Computed values

r2SCAN, of the electrons alone, at long wavelengths gives SnLaTlCl6 [P3] a birefringence of 0.057 and a refractive index of 2.089. r²SCAN gives V2TaB6 [P6/mmm] a density of 7.81 g/cm³, a cohesive energy of 6.79 eV/atom and a states at Fermi level of 0.36 per eV per atom.